[DFT-PBEsol] Ir4P4Te3S (space group R3, rhombohedral): lowest zone-center optical phonon frequency (negative if imaginary) = 106.1 cm-1
[DFT-PBEsol] Pb2CdS2Se (space group Cm, monoclinic), (001) plane strained biaxially by +2%: lowest zone-center optical phonon frequency (negative if imaginary) = 34.19 cm-1